DFT results

Compound, Functional, Remark, Result, experimental value
4H-SiC covered by amorphous Ge0.6Al0.4O1.8, r2SCAN with hybrid band edges, a learned potential made the glass, hole barrier 3.322 eV, -
Au3Zn on In2AsP(001), r2SCAN with HSE06 band edges, this method failed its lab check, hole barrier 0.66 eV, -
4H-SiC covered by amorphous Sc0.5Si0.5O1.5N0.17, r2SCAN with hybrid band edges, a learned potential made the glass, hole barrier 1.95 eV, -
4H-SiC covered by amorphous Si0.6Hf0.4O1.71N0.19, r2SCAN with hybrid band edges, a learned potential made the glass, hole barrier 2.419 eV, -
ML BiOI/Ta(100), r2SCAN+rVV10 with HSE06 band edges, "the sheet didn't stay whole; this method failed a lab check: a barrier's change between two contacts, against spectra", hole barrier 2.241 eV, -
HoRh(110) [Pm-3m]/TlI(010) [Cmcm] contact, r2SCAN+rVV10 with HSE06 band edges, this method failed a lab check: a barrier's change between two metals on one substrate; 4f levels left out, hole barrier 1.80 eV, -
Sc3W on amorphous SiO2, r2SCAN with HSE06 band edges, a learned potential made the glass; doubtful, hole barrier 5.968 eV, -
"amorphous ZrO2 with a crystalline HfZrN2 metal gate, with 2 interfacial O atoms per nm²", r2SCAN with HSE06 band edges, a learned potential made the glass; doubtful, hole barrier 4.143 eV, -
amorphous ZrO2 with a Ta3Re metal gate, r2SCAN with HSE06 band edges, a learned potential made the glass; doubtful, hole barrier 3.94 eV, -
amorphous HfO2 with a Mo3Hf metal gate, r2SCAN with HSE06 band edges, a learned potential made the glass; doubtful, hole barrier 4.17 eV, -
"amorphous ZrO2 with a crystalline Ni3Pt metal gate, with 4.5 interfacial O atoms per nm²", r2SCAN with HSE06 band edges, a learned potential made the glass; doubtful, hole barrier 2.33 eV, -
4H-SiC covered by amorphous Ca0.7Zr0.3O1.3, r2SCAN with hybrid band edges, a learned potential made the glass, hole barrier 2.578 eV, -
4H-SiC covered by amorphous Si0.9La0.1O1.67N0.19, r2SCAN with hybrid band edges, a learned potential made the glass, hole barrier 2.016 eV, -
amorphous Sc0.8Al0.2O1.5 on 4H-SiC, r2SCAN with hybrid band edges, a learned potential made the glass, hole barrier 2.12 eV, -
amorphous SiO2 with a Cu3Co metal gate, r2SCAN with HSE06 band edges, a learned potential made the glass; doubtful, hole barrier 5.10 eV, -
amorphous Al2O3 with a Ba3Al metal gate, r2SCAN with HSE06 band edges, a learned potential made the glass; doubtful, hole barrier 5.11 eV, -
"amorphous Al2O3 with a crystalline Mo3ZrN4 metal gate, with 2 interfacial O atoms per nm²", r2SCAN with HSE06 band edges, a learned potential made the glass; doubtful, hole barrier 3.77 eV, -
"amorphous HfO2 with a crystalline Hf3Re metal gate, with 2 interfacial O atoms per nm²", r2SCAN with HSE06 band edges, a learned potential made the glass; doubtful, hole barrier 4.433 eV, -
"amorphous ZrO2 with a largely disordered HfNi metal gate, with 7 interfacial O atoms per nm²", r2SCAN with HSE06 band edges, a learned potential made the glass; doubtful, hole barrier 4.171 eV, -
Al3Ba on amorphous Al2O3, r2SCAN with HSE06 band edges, a learned potential made the glass; doubtful, hole barrier 5.054 eV, -
amorphous Al2O3 with a MoSr metal gate, r2SCAN with HSE06 band edges, a learned potential made the glass; doubtful, hole barrier 5.063 eV, -
TiN(100) [Fm-3m]/Bi2Se3O10(11-1) [C2/c] contact, r2SCAN+rVV10 with HSE06 band edges, this method failed a lab check: a barrier's change between two metals on one substrate, hole barrier 4.16 eV, -
Lu5Si3 on ZnO(000-1), r2SCAN with HSE06 band edges, this method failed its lab check, hole barrier 2.71 eV, -
GaN(0001) covered by amorphous Ga2O3, r2SCAN with hybrid band edges, a learned potential made the glass; this method failed its lab check, hole barrier 1.16 eV; photoemission threshold 3.41 eV, "the interface of GaN with Ga2O3: valence band offset 0.9 eV (GaN's edge is the higher, anodic oxidation, P-F plot)"